Computed values

r2SCAN meta-GGA predicts that CsTa3O6(SeO3)2 (space group P-3m1, #164) has a shear modulus G of 33.9 GPa, a Young's modulus E of 84.5 GPa, a Poisson's ratio σ of 0.25, a ρ_calc of 5.99 g/cc, a B of 35.6 GPa and a universal elastic anisotropy index of 4.4. r2SCAN+rVV10 gives YSc5Sb6 (space group C2/m, #12) a shear modulus G of 41.2 GPa, a Young's modulus E of 104 GPa, a Poisson's ratio σ of 0.26, a ρ_calc of 5.58 g/cc, a B of 70.9 GPa and a universal elastic anisotropy index of 1.1. r2SCAN+rVV10 predicts that (NO)(PF6) (space group P1) has a shear modulus G of 11 GPa and a Young's modulus E of 30 GPa. r2SCAN+rVV10 predicts that InSnO2 (space group R-3m, #166) has a shear modulus G of 48 GPa and a Young's modulus E of 128 GPa. r2SCAN+rVV10 predicts that C19H20INO3 (space group P1, #1) has a shear modulus G of 5.5 GPa, a Young's modulus E of 14.4 GPa, a Poisson's ratio σ of 0.32, a ρ_calc of 1.70 g/cc, a B of 10.7 GPa and a universal elastic anisotropy index of 13. r2SCAN meta-GGA predicts that MnPd4Al3 (space group R-3m, #166) has a shear modulus G of 52.2 GPa, a Young's modulus E of 141 GPa, a Poisson's ratio σ of 0.35, a ρ_calc of 8.10 g/cc, a B of 161 GPa and a universal elastic anisotropy index of 2.2. r2SCAN+U predicts that Ruddlesden-Popper Sr4Fe3O10 has a shear modulus G of 85 GPa and a Young's modulus E of 214 GPa. r2SCAN meta-GGA gives SrAuAl4Ge2 (space group R-3m, #166) a shear modulus G of 45.5 GPa, a Young's modulus E of 113 GPa, a Poisson's ratio σ of 0.25, a ρ_calc of 5.26 g/cc, a B of 73.8 GPa and a universal elastic anisotropy index of 0.45. r2SCAN+U gives CrTiMoO6 (space group P4_2nm, #102) a shear modulus G of 116 GPa and a Young's modulus E of 299 GPa. r2SCAN meta-GGA gives Co2FeAl (space group P4/mmm, #123) a shear modulus G of 121 GPa, a Young's modulus E of 302 GPa, a Poisson's ratio σ of 0.25, a ρ_calc of 7.33 g/cc, a B of 202 GPa and a universal elastic anisotropy index of 0.70. r2SCAN meta-GGA predicts that Sc3Pd4In (space group P4/mmm, #123) has a shear modulus G of 37.4 GPa, a Young's modulus E of 102 GPa, a Poisson's ratio σ of 0.36, a ρ_calc of 7.93 g/cc, a B of 124 GPa and a universal elastic anisotropy index of 0.63. r2SCAN+rVV10 predicts that Mn(C3H6O)2(SCN)2 (space group P-1, #2) has a shear modulus G of 5.6 GPa, a Young's modulus E of 14.8 GPa, a Poisson's ratio σ of 0.31, a ρ_calc of 1.57 g/cc, a B of 12.6 GPa and a universal elastic anisotropy index of 2.6. r2SCAN meta-GGA gives BiRuF6 (space group R-3) a shear modulus G of 14.7 GPa, a Young's modulus E of 36.0 GPa, a Poisson's ratio σ of 0.23, a ρ_calc of 5.83 g/cc, a B of 19.3 GPa and a universal elastic anisotropy index of 6.7. r2SCAN meta-GGA predicts that Nb5Fe3 (space group Cmmm, #65) has a shear modulus G of 55 GPa and a Young's modulus E of 148 GPa. r2SCAN meta-GGA predicts that CaMgNi2Ge2 (space group P-3m1, #164) has a shear modulus G of 49.2 GPa, a Young's modulus E of 123 GPa, a Poisson's ratio σ of 0.25, a ρ_calc of 5.32 g/cc, a B of 80.4 GPa and a universal elastic anisotropy index of 1.1. r2SCAN meta-GGA gives Hf2MnFe3 (space group R-3m) a shear modulus G of 91.5 GPa, a Young's modulus E of 228 GPa, a Poisson's ratio σ of 0.25, a ρ_calc of 11 g/cc, a B of 149 GPa and a universal elastic anisotropy index of 0.13. r2SCAN meta-GGA gives ScMoF6 (space group Fm-3m, #225) a shear modulus G of 39 GPa and a Young's modulus E of 104 GPa. r2SCAN meta-GGA gives Mn3Si2Se6 (space group P-31c, #163) a shear modulus G of 28.0 GPa, a Young's modulus E of 69.9 GPa, a Poisson's ratio σ of 0.25, a ρ_calc of 4.67 g/cc, a B of 45.1 GPa and a universal elastic anisotropy index of 0.47. r2SCAN+D4 gives Si8Se7S (space group P-1, #2) a shear modulus G of 20 GPa and a Young's modulus E of 48 GPa. r2SCAN meta-GGA predicts that Mg5NiPt6 (space group Immm, #71) has a shear modulus G of 65.7 GPa, a Young's modulus E of 172 GPa, a Poisson's ratio σ of 0.31, a ρ_calc of 12.5 g/cc, a B of 149 GPa and a universal elastic anisotropy index of 1.2. r2SCAN meta-GGA predicts that ZnGaAl6 (space group P4/mmm) has a shear modulus G of 35.2 GPa, a Young's modulus E of 93.0 GPa, a Poisson's ratio σ of 0.32, a ρ_calc of 3.89 g/cc, a B of 86.3 GPa and a universal elastic anisotropy index of 0.00. r2SCAN+U predicts that La5W2O12 (space group C2/m, #12) has a shear modulus G of 60.2 GPa, a Young's modulus E of 159 GPa, a Poisson's ratio σ of 0.32, a ρ_calc of 7.13 g/cc, a B of 150 GPa and a universal elastic anisotropy index of 0.24. r2SCAN meta-GGA predicts that Hf2ReZn (space group Fm-3m, #225) has a shear modulus G of 69 GPa and a Young's modulus E of 183 GPa. r2SCAN meta-GGA predicts that La3SnSi (space group Cmmm, #65) has a shear modulus G of 30.2 GPa, a Young's modulus E of 76.2 GPa, a Poisson's ratio σ of 0.26, a ρ_calc of 5.99 g/cc, a B of 52.7 GPa and a universal elastic anisotropy index of 0.28. r2SCAN meta-GGA gives Pd4AuIn (space group C2/m, #12) a shear modulus G of 44.3 GPa, a Young's modulus E of 122 GPa, a Poisson's ratio σ of 0.38, a ρ_calc of 12.7 g/cc, a B of 164 GPa and a universal elastic anisotropy index of 1.3. r2SCAN meta-GGA predicts that Mg13In3 (space group Amm2, #38) has a shear modulus G of 16.7 GPa, a Young's modulus E of 44.2 GPa, a Poisson's ratio σ of 0.32, a ρ_calc of 3.02 g/cc, a B of 42.1 GPa and a universal elastic anisotropy index of 0.24. r2SCAN+rVV10 gives CoTaTe4 (space group Pmn2_1, #31) a shear modulus G of 21.5 GPa, a Young's modulus E of 54.1 GPa, a Poisson's ratio σ of 0.26, a ρ_calc of 8.14 g/cc, a B of 31.9 GPa and a universal elastic anisotropy index of 2.7. r2SCAN meta-GGA predicts that Ba3Al10TiO20 (space group C2/m, #12) has a shear modulus G of 71 GPa and a Young's modulus E of 181 GPa. r2SCAN+U predicts that YBiFe2O6 (space group R3, #146) has a shear modulus G of 67.4 GPa, a Young's modulus E of 175 GPa, a Poisson's ratio σ of 0.30, a ρ_calc of 6.97 g/cc, a B of 134 GPa and a universal elastic anisotropy index of 0.31. r2SCAN meta-GGA gives Ca3MgPd2Ag (space group Cmcm) a shear modulus G of 20 GPa and a Young's modulus E of 53 GPa. r2SCAN+rVV10 predicts that BaPdSnSb (space group Cmcm, #63) has a shear modulus G of 26.2 GPa, a Young's modulus E of 68.8 GPa, a Poisson's ratio σ of 0.31, a ρ_calc of 7.26 g/cc, a B of 60.3 GPa and a universal elastic anisotropy index of 0.17. r2SCAN meta-GGA gives DyZn12 (space group I4/mmm, #139) a shear modulus G of 61.4 GPa, a Young's modulus E of 152 GPa, a Poisson's ratio σ of 0.24, a ρ_calc of 8.04 g/cc, a B of 95.6 GPa and a universal elastic anisotropy index of 0.18.